DFT results

H1 I2 K1 in Pmmn, No. 59 was studied in r²SCANh, of the electrons alone, at long wavelengths, where its birefringence equals 0.354 and its refr. index equals 1.667. LiGa2TaN4 in Pc was studied in r²SCAN, of the electrons alone, at long wavelengths, where its birefringence equals 0.110 and its refr. index equals 2.326. palmierite-type barium orthovanadate was studied in r²SCAN, of the electrons alone, at long wavelengths, where its birefringence equals 0.011 and its refr. index equals 1.918.